Rb3P (P63/mmc) was studied in DFT (LDA), where its unit cell volume equals 294.0 Å³ and its number of atoms in the cell equals 8.

Within PET-OMAD-S (machine-learned potential), Ba3Al2Zn (P4/mmm) is found to have a cell volume (6 atoms) of 198.8 Å³.

MgY2Sc (#123) was studied in MS-B86bl, where its unit-cell volume (4 atoms) equals 116.3 Å³.

α-LiAlO2 (R-3m) was studied in DFT-PBEsol, where its cell volume V (hexagonal axes, 12 atoms) equals 96.55 Å³ and its volume per atom equals 8.046 Å³.

Mg2VO4 (#12) was studied in DFT-PBEsol, where its volume of the unit cell (14 atoms) equals 158.7 Å³.

Within r2SCAN+rVV10, RhVS4 (#11) is found to have a unit cell volume of 403.7 Å³ and a number of formula units Z of 4.

Ni2AuZn (Cmmm) was studied in DFT (LDA), where its cell volume V equals 98.96 Å³, its number of formula units Z equals 2 and its volume per atom equals 12.37 Å³.

Within r2SCAN+rVV10, Rb2SnO2 (#2) is found to have a unit-cell volume (Z = 4) of 478.2 Å³ and a volume per atom of 23.91 Å³.

rock-salt KF was studied in DFT-r2SCAN, where its volume of the unit cell equals 150.4 Å³, its number of atoms in the cell equals 8 and its volume per atom equals 18.80 Å³.

NaInCl4 (#82) was studied in DFT-PBEsol, where its unit cell volume equals 399.9 Å³ and its number of formula units Z equals 2.

Within DFT-PBEsol, Al5In3P3As2Sb3 (Pm) is found to have a volume of the conventional unit cell of 415.1 Å³ and a number of formula units Z of 1.

monoclinic K3YF6 was studied in SCAN, where its unit cell volume (Z = 2) equals 363.6 Å³.

HgO (#139) was studied in DFT (LDA), where its volume of the unit cell (4 atoms) equals 54.66 Å³.

Within DFT-r2SCAN, LaAu2O4 (#15) is found to have a unit-cell volume (28 atoms) of 394.8 Å³.

Within DFT-r2SCAN, Ir3WO8 (#71) is found to have a volume of the unit cell (Z = 2) of 260.6 Å³ and a volume per atom of 10.86 Å³.

Within DFT-PBE, Ga5As3Sb2 (#160) is found to have a conventional cell volume (hexagonal axes) of 787.6 Å³, a number of atoms in the cell of 30 and a volume per atom of 26.25 Å³.